Formula; Symmetry; Method; Remark; Result
monoclinic Li₄InVO₆; #8; PBE+U; -; "volume of the conventional unit cell (Z = 2) 294.2 Å³; volume per atom 12.26 Å³"
tetragonal Pd₄Ni₄Si₃Ge; #107; r²SCAN; -; "volume of the conventional unit cell 307.3 Å³; number of formula units Z 2"
RuAuF6; R-3; PBE0; not the ground state; "volume of the conventional unit cell (hexagonal axes) 403.5 Å³; number of atoms in the cell 24"
ZrTiW4Mo6; C2/m; r2SCAN+SOC; -; "volume of the conventional unit cell 386.9 Å³; number of atoms in the cell 24; volume per atom 16.12 Å³"
trigonal Sn₂BiF; #156; r2SCAN+rVV10; -; volume of the conventional unit cell (Z = 2) 236.2 Å³
Ti2MnFe; Fm-3m; r²SCAN; doubtful; "volume of the conventional unit cell 208.5 Å³; number of formula units Z 4"
orthorhombic Cr₃TlB₄; #47; PBEsol; -; volume of the conventional unit cell (8 atoms) 77.47 Å³
orthorhombic Sr₂Nb₂O₇; #74; r²SCAN; -; "volume of the conventional unit cell 607.2 Å³; number of atoms in the cell 44; volume per atom 13.80 Å³"
cubic Li₂MgPt; #216; r²SCAN; -; volume of the conventional unit cell (16 atoms) 242.7 Å³
orthorhombic Li₄AgNI₂; #71; HSE06; -; "volume of the conventional unit cell 339.9 Å³; number of atoms in the cell 16"
SnSiSe4; I-4; r²SCAN; -; "volume of the conventional unit cell 354.7 Å³; number of formula units Z 2"
monoclinic K₂ZrSnTe₄; #10; r2SCAN+rVV10; -; "volume of the conventional unit cell 271.0 Å³; number of atoms in the cell 8"